DFT results

HSE06 hybrid DFT gives Y2AuZn3 (space group No. 99) a volume of the conventional unit cell of 122.9 Å³ and a number of formula units Z of 1. rVV10 gives CTe2 (space group No. 64) a volume of the conventional unit cell of 397.7 Å³ and a number of formula units Z of 4. rev-vdW-DF2 gives TiOCl (space group Pmmn) a volume of the conventional unit cell (Z = 2) of 96.84 Å³. r²SCAN+rVV10 gives Cu a volume of the conventional unit cell (4 atoms) of 45.38 Å³.